When Ta3WC4 [Pm-3m] is calculated with MS2, the unit cell volume is 86.54 Å³, the number of atoms in the cell is 8 and the volume per atom is 10.82 Å³.
We ran optPBE-vdW on VRuCoPt [P1̄, #2] and found that its unit cell volume (4 atoms) is 52.98 Å³ and its volume per atom is 13.25 Å³.
We ran PBE+D3(BJ) on WNbS₂Te₂ [P6̄m2, #187] and found that its unit cell volume is 126.1 Å³ and its number of atoms in the cell is 6.
When Hf₂ZrTa₃Ti₆ [Cmmm, #65] is calculated with r²SCAN+rVV10, the unit cell volume is 447.1 Å³ and the number of atoms in the cell is 24.
We ran r²SCAN+rVV10 on C₁₄H₁₈Cl₂N₂O₂ [P1̄, #2] and found that its unit cell volume (Z = 1) is 355.3 Å³.
When Rb2TeBr4I2 [C2/m] is calculated with PET-OMAD-S+D3(BJ) (machine-learned potential), the unit cell volume (Z = 2) is 616.2 Å³.
We ran r²SCAN on Hf₃PbB₄ [P6̄m2, #187] and found that its unit cell volume (8 atoms) is 104.3 Å³.
We ran r²SCAN on Nb₃As [P4₂/n, #86] and found that its unit cell volume is 555.5 Å³ and its number of atoms in the cell is 32.